## Nb₄Se₅STe₂ (P1, No. 1)
r2SCAN+D3(BJ) results
ρ: 6.287 g/cm³
mean distance to the closest neighbouring atom: 2.577 angstrom
cell parameter a: 6.848 angstrom
b: 7.003 angstrom
c-axis length: 7.011 angstrom
average nearest-neighbor distance at the 6-coordinate Nb site: 2.635 angstrom

## BiNbSe4 (P2/c)
r2SCAN+rVV10 results
ρ: 6.30 g/cm³
decomposition energy (negative if stable): 165 meV per atom
cohesive energy: 3.89 eV atom⁻¹